Calculated properties

At the r2SCAN level, CeRhAs in Pnma shows a total magnetic moment of 0.00 μB/formula unit.
At the r2SCAN level, Mg$_{2}$Zn$_{2}$SiN$_{4}$ in P6$_{3}$cm shows a total magnetic moment of 0.00 μB/formula unit.
At the PBEsol level, MnSnNSb in P3m1 (remark: another spin order may be lower) shows a total magnetic moment of 2.97 μB/formula unit.
At the PBEsol level, Fe$_{3}$Pt$_{2}$Ni$_{5}$ in P2/m (remark: another spin order may be lower) shows a total magnetic moment of 11.81 μB/formula unit.
At the r²SCAN+rVV10 level, InSbSe in P2$_{1}$/m shows a total magnetic moment of 0.00 μB/formula unit.
At the r²SCAN+rVV10 level, KSc$_{2}$HfTaN$_{5}$ in R3m shows a total magnetic moment of 0.00 μB/formula unit.
At the HSE06 level, HfCrC in P3m1 (remark: another spin order may be lower) shows a total magnetic moment of 2.00 μB/formula unit.
At the r2SCAN level, Ra8Bi10O27 in R-3 shows a total magnetic moment of 0.00 μB/formula unit.
According to HSE06, TaV$_{3}$O$_{8}$ in R-3 (remark: another spin order may be lower) has a total magnetic moment of 4.00 μB/formula unit.
At the PBE+U level, Eu$_{2}$SrCl$_{6}$ in P4$_{2}$/mnm (remark: another spin order may be lower) shows a total magnetic moment of 14.00 μB/formula unit.
According to r2SCAN, Zr2PtSi2 in C2/m has a total magnetic moment of 0.00 μB/formula unit.
According to LDA, FeNi3 in Pmmm has a total magnetic moment of 4.26 μB/formula unit.